{"compound": "CdSnSeTe", "space_group": "P6₃mc", "method": "GLLB-SC", "mean electron effective mass [electron masses]": 0.13}
{"compound": "MgGa₂Se₂Te₂", "space_group": "C2", "method": "MS2", "remark": "doubtful", "mean electron effective mass [electron masses]": 0.21}
{"compound": "Li₃SmY₂S₆", "space_group": "C2/m", "method": "r²SCAN", "mean electron effective mass [electron masses]": 0.49}
{"compound": "CsY₂TlS₄", "space_group": "P-6m2", "method": "GGA-PBEsol", "mean electron effective mass [electron masses]": 0.73}
{"compound": "ZnCdGe₂P₃As", "space_group": "P1", "method": "r²SCAN", "remark": "doubtful", "mean electron effective mass [electron masses]": 0.10}
{"compound": "TlAgCoCl₄", "space_group": "I-4", "method": "r2SCAN+U+rVV10", "mean electron effective mass [electron masses]": 24.00}
{"compound": "La₄N₂Te₂Se", "space_group": "C2/m", "method": "r2SCAN+rVV10", "mean electron effective mass [electron masses]": 0.85}
{"compound": "YGeTaO₆", "space_group": "P-31m", "method": "SCAN+rVV10", "mean electron effective mass [electron masses]": 2.01}
{"compound": "Li₂Ge₃Br₈", "space_group": "C2/m", "method": "r2SCAN+rVV10", "mean electron effective mass [electron masses]": 0.51}
{"compound": "SnGeF₆", "space_group": "C2/m", "method": "r²SCAN", "mean electron effective mass [electron masses]": 0.95}
{"compound": "PtSi₆₄", "space_group": "R-3m", "method": "r²SCAN", "mean electron effective mass [electron masses]": 0.39}
{"compound": "RbCa₂O₆I", "space_group": "R-3", "method": "GGA-PBEsol", "mean electron effective mass [electron masses]": 0.63}
{"compound": "anti-K2NiF4-type Ca₄Bi₂O", "system": "[100] axis strained uniaxially by +1%", "method": "WC", "mean electron effective mass [electron masses]": 0.19}
{"compound": "C₅H₃Cl₂HgI₂N", "space_group": "C2/c", "method": "rVV10", "mean electron effective mass [electron masses]": 1.18}
{"compound": "CsGaBr6", "space_group": "P1", "method": "HSEsol", "remark": "doubtful", "mean electron effective mass [electron masses]": 2.28}
{"compound": "C₂₄H₃₂N₈O₆S₂", "space_group": "P-1", "method": "r2SCAN+rVV10", "mean electron effective mass [electron masses]": 19.00}
{"compound": "α-SnSe", "space_group": "Pnma", "method": "rev-vdW-DF2", "mean electron effective mass [electron masses]": 0.16}
{"compound": "AgRhF₆", "space_group": "P-1", "method": "r²SCAN", "mean electron effective mass [electron masses]": 2.30}
{"compound": "Ba3Hf2S7", "space_group": "I4/mmm", "method": "HSE", "mean electron effective mass [electron masses]": 0.27}
{"compound": "SnS", "space_group": "P4/m", "measured": "SnS (orthorhombic, Pnma): electron mass = 0.45 m_e (density-of-states)", "method": "r2SCAN+rVV10", "mean electron effective mass [electron masses]": 0.89}
{"compound": "Sr₆Sb₂O₁₁", "space_group": "P1", "method": "r²SCAN", "mean electron effective mass [electron masses]": 0.50}
{"compound": "CdSiCl6", "space_group": "R-3", "method": "DFT-LDA", "mean electron effective mass [electron masses]": 0.44}
{"compound": "Rb₃Na₂AuSb₂", "space_group": "R-3m", "method": "r2SCAN+rVV10", "mean electron effective mass [electron masses]": 0.23}
{"compound": "Ba₂BiI", "space_group": "R-3m", "method": "r2SCAN+rVV10", "mean electron effective mass [electron masses]": 0.38}